Simulation summary

hexagonal TiB2 (0001) grown on tetragonal YB4 (100) by r2SCAN+rVV10 => work of separation 3.34 J/m², shortest distance across 1.83 Å, contact potential 2.42 eV
Ag3BiTe4 in C2/m, (100) surface, ending in half a plane of Ag over Te by r2SCAN+rVV10 => outer atoms move out from slab middle (Ag) -1.44 Å
As2Ga6N3Sb in Cm, no. 8 by r²SCAN => volume 17.3 Å³/atom
Cs2SnF6 in P-3m1, temperature: 300 by r²SCAN => lattice thermal conductivity in its best direction at 300 K by the Boltzmann equation in r2SCAN 1.01 W/(m K), mean lattice thermal conductivity with one isotope of each element at 300 K by the Boltzmann equation in r2SCAN 0.90 W/(m K), share of the heat-carrying phonons' scattering that is by four-phonon collisions at 300 K by the Boltzmann equation in r2SCAN 27.1 %, free path beyond which half of the heat is carried at 300 K by the Boltzmann equation in r2SCAN 5.8 nm, lattice thermal conductivity along a at 300 K by the Boltzmann equation in r2SCAN 1.01 W/(m K), lattice thermal conductivity along b at 300 K by the Boltzmann equation in r2SCAN 1.01 W/(m K)
CuGdRbS3 in Cmcm, no. 63, 155Gd Mössbauer spectrum by r2SCAN+rVV10 => isomer shift against a source in SmPd3 (Gd) 0.48 mm/s, quadrupole coupling (Gd) 3.11 mm/s, field gradient Vzz (Gd) 7.07 ×10²¹ V/m², field gradient's asymmetry (Gd) 0.11
AlAu3Y4 in Pmm2, no. 25 by r²SCAN => interband ε2 (0.5 eV) 66, interband ε2 (0.75 eV) 41, interband ε2 (1 eV) 36, interband ε2 (1.25 eV) 32, interband ε2 (1.5 eV) 22, interband ε2 (2 eV) 13
Ti6CN2 in P42/mnm by r²SCAN => mean Bader charge (Ti) 1.09 e, mean Bader charge (C) -2.42 e, mean Bader charge (N) -2.05 e
O6SbSnV in P42nm, no. 102 by r2SCAN+U => energy above hull 0.0 meV/atom, density 6.28 g/cm³, formation energy with spin-orbit coupling -2.044 eV/atom